First-principles data

UHfTa₂C₄ [P6₃/mmc, #194]
functional: r2SCAN meta-GGA
mass density: 13.98 g/cc
energy above the lowest-energy combination of other phases: -7 meV atom⁻¹
E_coh: 8.05 eV per atom
density of states at the Fermi level: 0.47 per eV per atom